Calculations on monoclinic InCuSrS₃ [P2₁/m, monoclinic] with r2SCAN meta-GGA yield a largest ωLO among the polar modes of 305 1/cm.

Calculations on LiVO(AsO4) [Pnma] with r2SCAN+U and HSE06 yield a largest ωLO among the polar modes of 1025 1/cm.

With r2SCAN and r2SCAN+rVV10, we obtain for rhombohedral Y₂CBr₂ [R3̄m, rhombohedral] a largest ωLO among the polar modes of 547 1/cm.

With r2SCAN and PBEsol, we obtain for monoclinic Lu₃GdS₆ [P2₁/m, monoclinic] a largest ωLO among the polar modes of 355 1/cm.

With r2SCAN+U and HSE06, we obtain for Zn2NiTeO6 [C2/c] a largest ωLO among the polar modes of 764 1/cm.

Calculations on ZnMnGa4Se8 [C2] with r2SCAN+rVV10 and PBEsol+U yield a largest ωLO among the polar modes of 272 1/cm.

With r2SCAN+U+rVV10 and HSE06, we obtain for monoclinic FeBr₂ [C2/m, monoclinic] a largest ωLO among the polar modes of 241 1/cm.

Calculations on hexagonal GaSr₃Na₃P₄ [P6₃mc, hexagonal] with r2SCAN and r2SCAN+rVV10 yield a largest ωLO among the polar modes of 329 1/cm.